DFT results

At the r²SCAN+U+rVV10 shifted to the HSE06 gap level, Na5CrCl8 (space group Cmmm) shows a RI at 589 nm (along a) of 1.67, a refractive index n along [010] at λ = 589 nm of 1.67 and a RI at 589 nm (along c) of 1.68.

At the r²SCAN+U level, Ba10MnRu4O20 (space group I4/mmm) shows a centroid of the Ba-projected phonon DOS of 109 1/cm, a centroid of the Mn-projected phonon DOS of 281 1/cm, a centroid of the Ru-projected phonon DOS of 237 1/cm and a centroid of the O-projected phonon DOS of 336 1/cm.

At the r²SCAN+rVV10 level, boron phosphide (110) with a chromium disilicide (10-10) overlayer shows a shortest interatomic distance across the interface of 2.12 angstrom.

At the EAM (force field) level, Ti2Fe (space group I4/mmm) (+1.5% biaxial strain in the (110) plane, other dimensions held) (remark: doubtful: it relaxed to a cell whose proportions differ from the given one's by over 8%) shows an energy difference ΔE with respect to the unstrained lattice of 6.238 meV per atom and a direction-averaged in-plane stress σ_ip (positive for tension) of 4.238 GPa.

According to r²SCAN+rVV10, a neutral In-site vacancy (VIn) in a sheet of InCrS3 (20-atom cell) (remark: doubtful) has an IP of 6.63 eV.

According to DFT-r2SCAN, octalithium silicate (space group P6_3cm) has a hydrostatic pressure coefficient of the energy gap of 60.0 meV/GPa, a calculated dE_g/d ln V of -5.07 eV, a calculated slope of the minimum direct gap vs. ln(V/V_0) of -5.07 eV and a bulk modulus under hydrostatic loading of 84.6 GPa.

At the DFT-r2SCAN level, Fe-Co-P amorphous alloy (20 at.% Co and 20 at.% P, balance Fe) (remark: a learned potential made the glass; some cells are partly ordered) shows a density of 7.39 g/cm³.

At the DFT-r2SCAN level, V12FeGe3 (space group Pmmm) shows a net magnetic moment μ of 0.04 μ_B/atom.

At the r²SCAN+rVV10 level, La6SnP4(001) surface (space group Cmcm) (top layer half a plane of LaSn, then La) shows an E_surf of 1.06 J/m².

At the DFT-r2SCAN level, Y9ScB14O3 (space group P3m1) shows a formation energy per atom of -1.20 eV/atom.

At the r²SCAN+rVV10 level, the (01-1) surface of Pd(AsF6)2 (space group P-1) (ending in F over F and F) shows an out-of-plane displacement of outer fluorine atoms (positive away from the slab centre) of -0.75 angstrom.

According to r²SCAN and r²SCAN+rVV10, Li3VO4·8H2O (space group P1) (remark: signs depend on the cell's orientation) has a r32 Pockels coefficient of -1.98 pm/V, a r43 Pockels coefficient of -1.82 pm/V, a r11 Pockels coefficient of -1.78 pm/V, a r22 Pockels coefficient of 1.69 pm/V, a r62 Pockels coefficient of 1.58 pm/V and a r21 Pockels coefficient of 1.37 pm/V.